Simulation summary

GGA-PBEsol predicts that CoPtFeMn (space group #47) (remark: another spin order may be lower) has a net moment per formula unit of 8.73 μB. GGA-PBEsol predicts that VScNO (space group #123) has a total magnetic moment of 0.00 μB/formula unit. r²SCAN predicts that Ag2Ir2O5 (space group P2/m) has a net magnetic moment of 0.00 μB per formula unit. r²SCAN predicts that Pd2RhO4 (space group C2/m) has a magnetic moment of 0.97 μB per formula unit. r2SCAN+rVV10 gives VSnPt2Se6 (space group #2) (remark: the magnetic order is undecided) a net magnetic moment of 1.97 μB per formula unit. PBE0 gives AlLuF6 (space group #225) a net magnetic moment of 0.00 μB/formula unit. r²SCAN gives Pt5Fe4 (space group #139) (remark: the magnetic order is undecided) a total spin moment of 14.9 μB/formula unit. HSE gives Sr4ZrTi3O12 (space group I4mm) a total spin moment of 0.00 μB per formula unit. r2SCAN+U gives calcite-type VBO3 (space group #167) a magnetic moment per formula unit of 2.0 μB. r²SCAN gives Rb4Ti4Si3O16 (space group P-43m) a magnetic moment of 0.00 μB per formula unit. HSE predicts that MnHgSSe (space group #8) (remark: another spin order may be lower) has a net moment per formula unit of 5.0 μB. r²SCAN predicts that AgCa2Ba (space group #63) has a net moment per formula unit of 0.3 μB. GGA-PBE gives VFeNiB (space group I-4) (remark: another spin order may be lower) a total spin moment of 1.48 μB/formula unit. r²SCAN gives Ti4FeCoS8 (space group #2) a net moment per formula unit of 3.43 μB. r²SCAN gives Re2TaC2 (space group #63) a total spin moment per formula unit of 0.00 μB. r²SCAN predicts that CdBa2S2F2 (space group #137) has a total spin moment of 0.00 μB per formula unit.